With r2SCAN+rVV10, we obtain for the (0 0 1) face of dehydroxylated pyrophyllite (Al2Si4O11) (terminated by 2 O over O, from the bulk band edges) a surface ionisation energy of 7.26 eV. Calculations on the (2 1 0) face of Mg4(CN2)N2 in Pnma (terminated by Mg over 2 N, from the bulk band edges) with r²SCAN yield a surface ionisation energy of 4.19 eV. Calculations on the (0001) face of TlNdTe2 in R-3m (terminated by half a plane of Tl over Te, from the bulk band edges) with r2SCAN+rVV10 (remark: 4f levels left out) yield a surface ionisation energy of 3.59 eV. With HISS+SOC, we obtain for the (0 1 0) face of Zn3SeTe2 in Cc (film thickness 6.3 Å) a surface ionisation energy of 5.93 eV. With r²SCAN, we obtain for the (1 1 0) face of orthorhombic silicon(IV) sulfide in Ibam a surface ionisation energy of 6.52 eV. With r²SCAN, we obtain for the (10-12) face of Ca2CuZn2P3 in P6_3/mmc (terminated by half a plane of Ca over Cu (out of CuP2), 2 P (out of CuP2), Zn, half a plane of Ca and Zn, from the bulk band edges) a surface ionisation energy of 2.71 eV. With r²SCAN, we obtain for the (0 1 0) face of InAl3N4 in Cm a surface ionisation energy of 5.59 eV. With HISS, we obtain for the (11-20) face of Ca2SF2 in P-3m1 (film thickness 9.7 Å) a surface ionisation energy of 5.49 eV. With r2SCAN+rVV10, we obtain for the (1 0 1) face of BaNd2PdO5 in P4/mbm (remark: 4f levels left out) a surface ionisation energy of 4.07 eV. With HSE, we obtain for the (1 0 1) face of LaZnPO in P4/nmm (terminated by P over ZnO, from the bulk band edges) a surface ionisation energy of 4.99 eV. Calculations on a 2D form of WSTe with r²SCAN (remark: doubtful) yield an ionisation energy of 4.42 eV. With HSE, we obtain for the (1 0 0) face of C8H6Br2Cl2CuN4 in P2_1/c (terminated by Br over Cl, from the bulk band edges) a surface ionisation energy of 7.13 eV.